First-principles data

- Al6N3AsP2 (P31m): PET-OMAD-S (machine-learned potential) cell volume 183.5 Å³, number of atoms in the cell 12
- Rh6Pt (C2/m): PBEsol unit cell volume 192.0 Å³, number of formula units Z 2
- Pb2ZrTiO6 (P4/mmm): SevenNet-0 (machine-learned potential) cell volume V 137.0 Å³, number of atoms in the cell 10
- SrMg5P4 (P-3m1): HSE06 volume of the conventional unit cell 212.1 Å³, number of formula units Z 1, volume per atom 21.21 Å³